DFT results

K2Ba10Ca2Ni7O27 (space group C2) was studied in DFT-r2SCAN, where its magnetic moment per formula unit equals 4.00 μB. Within r2SCAN+rVV10, Mg2ThTe4 (space group Pnma) is found to have a magnetic moment per formula unit of 0.00 μB. AgPb3BiTe5 (space group R3m) was studied in r2SCAN+rVV10, where its magnetic moment per formula unit equals 0.00 μB. CsYHfO4 (space group P-1) was studied in DFT-r2SCAN, where its magnetic moment per formula unit equals 0.00 μB. GdZrTc4 (space group P-3m1) was studied in DFT-r2SCAN (remark: the magnetic order is undecided), where its magnetic moment per formula unit equals 0.00 μB. Ti2VC2 (space group Fddd) was studied in DFT-r2SCAN, where its magnetic moment per formula unit equals 0.00 μB. Mn13Ge2I24 (space group P1) was studied in r2SCAN+U+rVV10 (remark: the magnetic order is undecided), where its magnetic moment per formula unit equals 5.00 μB. Within DFT-HSE06, LaCuCdAs2 (space group P3m1) is found to have a magnetic moment per formula unit of 0.00 μB. BaOs4Sb12 skutterudite was studied in r2SCAN+rVV10, where its magnetic moment per formula unit equals 0.00 μB. LaCoNiAs2 (space group I-4m2) was studied in PBEsol+SOC (remark: other calculations of this phase find no net moment), where its magnetic moment per formula unit equals 0.60 μB. Within DFT-r2SCAN, Nb6MoFe (space group I4/mmm) is found to have a magnetic moment per formula unit of 0.00 μB. Within DFT-PBEsol, HfNi7 (space group P-6m2) (remark: another spin order may be lower) is found to have a magnetic moment per formula unit of 1.24 μB. VMoO5 (space group P4/n) was studied in WC (remark: doubtful; other calculations of this phase find no net moment), where its magnetic moment per formula unit equals 0.65 μB. Rb3Ag(PO4)2 (space group P-1) was studied in DFT-r2SCAN, where its magnetic moment per formula unit equals 0.00 μB. Within DFT-r2SCAN, Zr32N43 (space group Cm) is found to have a magnetic moment per formula unit of 0.00 μB. Pd6Ag2S (space group Fm-3m) was studied in DFT-HSE06, where its magnetic moment per formula unit equals 0.00 μB.